First-principles data

CoZr2PTe2 (space group R-3m) by DFT-r2SCAN → unit cell volume (hexagonal axes) 375.8 Å³, number of atoms in the cell 18
monoclinic In2Sc3GaN6 (space group Pm) by DFT-r2SCAN → cell volume V (12 atoms) 138.9 Å³, volume per atom 11.57 Å³